First-principles data

With r2SCAN+D3(BJ), we obtain for HfMoS2Te2 (P3m1) a density of states within about 0.2 eV of the Fermi level of 0.283 states/eV per atom. Calculations on MnAl2Ge (Cmcm) with r2SCAN yield a largest atomic moment of 1.91 μB, a magnetisation of 0.00 T, a size of the spin polarisation at Fermi level of 0.00 % and a lead of parallel spins over the best other order of -146 meV per magnetic atom. With r2SCAN, we obtain for Cu4Te5Se (Pmmn) a density of 6.72 g/cm³, an energy above competing phases of 84 meV/atom, a cohesive energy of 2.96 eV/atom and a states at Fermi level of 0.58 per eV per atom. Calculations on monoclinic AgPd₃F₉ (C2/c) with r2SCAN yield a states at the Fermi level per eV per atom of its element (Ag 4d) of 0.12, a states at the Fermi level per eV per atom of its element (Pd 4d) of 0.40 and a states at the Fermi level per eV per atom of its element (F 2p) of 0.071.